DFT results

Calculations on Ho₅Tl₃ (P6₃/mcm, No. 193) with r2SCAN meta-GGA yield a conventional cell volume of 453.9 Å³ and a number of atoms in the cell of 16.

Calculations on La₂NiRh₃Ge₄ (P4̄m2, No. 115) with r2SCAN meta-GGA yield a unit-cell volume of 183.9 Å³, a number of formula units Z of 1 and a volume per atom of 18.39 Å³.

With PET-OMat-S (machine-learned potential), we obtain for galena (PbS) (Fm3̄m, No. 225) a cell volume (Z = 4) of 216.3 Å³.

With r2SCAN meta-GGA, we obtain for Y₇MoNi₈Bi₈ (F4̄3m, No. 216) a cell volume of 2111 Å³ and a number of atoms in the cell of 96.

Calculations on Ta₂SnO₆ (C2/m, No. 12) with HSE06 hybrid DFT yield a cell volume V of 262.6 Å³, a number of atoms in the cell of 18 and a volume per atom of 14.59 Å³.

Calculations on Li₂MgPb (P6₃/mmc, No. 194) with RPBE yield a conventional cell volume of 188.5 Å³ and a number of atoms in the cell of 8.

Calculations on HfTi₂SiC₄ (P3m1, No. 156) with PET-OMat-S (machine-learned potential) yield a unit-cell volume of 105.6 Å³ and a number of atoms in the cell of 8.

With DFT (PBE), we obtain for GdCu₃ (Cmcm, No. 63) a unit cell volume of 267.5 Å³ and a number of atoms in the cell of 16.

With DFT (PBEsol), we obtain for ZnCdSi₂As₄ (C2, No. 5) a unit cell volume of 360.9 Å³, a number of formula units Z of 2 and a volume per atom of 22.56 Å³.

Calculations on TaNbO₅ (Pmm2, No. 25) with PBEsol+U yield a volume of the conventional unit cell of 193.3 Å³, a number of atoms in the cell of 14 and a volume per atom of 13.81 Å³.

With r2SCAN meta-GGA, we obtain for MoAs2 (C2/m) a unit cell volume (12 atoms) of 203.5 Å³.

With OFR2, we obtain for Cs₂AgRhH₆ (P3̄m1, No. 164) a unit cell volume (Z = 1) of 173.2 Å³.

Calculations on Ga2Te2Se (I41md) with PET-OMat-S (machine-learned potential) yield a conventional cell volume of 723.3 Å³, a number of atoms in the cell of 20 and a volume per atom of 36.16 Å³.

Calculations on V₆Fe₁₂Ga₅Ge (Pmmm, No. 47) with r2SCAN meta-GGA yield a unit-cell volume of 290.4 Å³ and a number of atoms in the cell of 24.

Calculations on BiSbSe₂S (Pnma, No. 62) with r2SCAN+rVV10 yield a cell volume (Z = 4) of 545.2 Å³.

With DFT (PBE), we obtain for InOF (Fddd, No. 70) a unit cell volume (48 atoms) of 631.2 Å³.

Calculations on Sb₄AsTe₇ (P3̄m1, No. 164) with optB86b-vdW yield a volume of the unit cell (12 atoms) of 376.4 Å³.

With vdW-DF2, we obtain for MoCuRu₃Ni₃ (Pmm2, No. 25) a unit cell volume (Z = 1) of 111.8 Å³.

With DFT (PBEsol), we obtain for VZnAl₂ (I4̄m2, No. 119) a volume of the conventional unit cell of 112.7 Å³ and a number of formula units Z of 2.

Calculations on Ba₂LaZr₃AsO₈ (P4/nmm, No. 129) with r2SCAN meta-GGA yield a unit cell volume of 492.0 Å³ and a number of atoms in the cell of 30.

With SG4, we obtain for CaLaSe₂ (P4/mmm, No. 123) a conventional cell volume (4 atoms) of 105.3 Å³ and a volume per atom of 26.32 Å³.

With r2SCAN meta-GGA, we obtain for Tl₂U₃OsO₁₂ (Cm, No. 8) a cell volume V (Z = 2) of 658.8 Å³ and a volume per atom of 18.30 Å³.

With r2SCAN+rVV10, we obtain for BaZnSiO₄ (P6₃, No. 173) a unit cell volume of 617.0 Å³, a number of formula units Z of 6 and a volume per atom of 14.69 Å³.

With r2SCAN+rVV10, we obtain for La₂NiRhBi₄ (P4̄m2, No. 115) a volume of the unit cell of 210.6 Å³ and a number of atoms in the cell of 8.